Q: What does PBEsol give for UAsS in P4/nmm?
A: The unit cell volume is 114.5 Å³, the number of formula units Z is 2 and the volume per atom is 19.09 Å³.

Task: estimate the rigid-ion Morse (force field) result for Zn₂ZrTiSn₂O₁₀ in Cm.
Answer: unit cell volume (32 atoms) 409.0 Å³ and volume per atom 12.78 Å³

Q: What does HSE06 give for ZnBeSe₂ in I4̄2d?
A: The unit cell volume is 317.8 Å³, the number of formula units Z is 4 and the volume per atom is 19.86 Å³.

Q: What does HSE06 give for LaNi₂PC in Cmcm?
A: The cell volume V (20 atoms) is 280.4 Å³.

Task: estimate the TPSS result for Mg₂PBr in P6̄m2.
Answer: unit cell volume (4 atoms) 99.47 Å³

Task: estimate the PET-OMAD-S (machine-learned potential) result for copper monobromide-V.
Answer: cell volume (16 atoms) 309.8 Å³

Q: What does PET-MAD-S 1.6 (machine-learned potential) give for Y₃Ti₃Al₂C₂ in P4mm?
A: The volume of the conventional unit cell is 188.6 Å³ and the number of atoms in the cell is 10.

Task: estimate the r2SCAN+rVV10 result for Ta₃Pd₃Te₁₄ in P2₁/m.
Answer: cell volume V (Z = 2) 1094 Å³